First-principles data

Q: What does r2SCAN+rVV10 give for InSbS3 [C2/m]?
A: The electrons per atom (filled shells, S 3p) is 4.6 and the band centre from the valence band top (filled shells, S 3p) is -2.89 eV.

Task: estimate the r²SCAN result for Pd3AuO6 [Cmmm].
Answer: net magnetic moment 0.0 μB/atom

Task: estimate the r2SCAN+rVV10 result for NaNpBr5 [C2/c].
Answer: electron mass (at 9° from [101]) 7.7 m_e, electron mass (along b) 30 m_e and electron mass (at 5° from [10−1]) 38 m_e

Q: What does PBEsol give for ordered SrTe0.25Se0.75 [R-3m]?
A: The bulk modulus is 43 GPa.

Task: estimate the r²SCAN result for PrNdO2Cl2 [P4mm].
Answer: distance to the next valence band 0.00 eV

Q: What does r²SCAN give for La2MnPt6B [R-3m]?
A: The volume is 19 Å³/atom.

Task: estimate the r²SCAN result for ZrVGe [I4/mmm].
Answer: mean Bader charge (Zr) 1.35 e, mean Bader charge (V) 0.48 e and mean Bader charge (Ge) -1.82 e

Q: What does DD-RSH-CAM give for O vacancy in Sr2PO3N [Pnma] (site 8d at 0.23 0.53 0.33) (remark: further charges may be stable)?
A: The transition level above valence band (+2/+1) is 2.34 eV, the transition level below conduction band (+2/+1) is 4.35 eV, the transition level above valence band (+1/0) is 2.73 eV, the transition level below conduction band (+1/0) is 3.95 eV, the transition level above valence band (0/-2) is 5.72 eV and the transition level below conduction band (0/-2) is 0.97 eV.